r2SCAN+rVV10 predicts that calcium cyanamide (01-12) deposited on trigonal silica(10-10) has a shortest distance across of 1.72 Å.